First-principles data

We ran AM05 on CuZrMg [P4/nmm] and found that its unit cell volume is 108.4 Å³ and its number of formula units Z is 2. When ordered Cd$_{0.8}$Zn$_{0.2}$S [I$\bar{4}$] is calculated with DFT-r2SCAN, the conventional cell volume (20 atoms) is 482.6 Å³.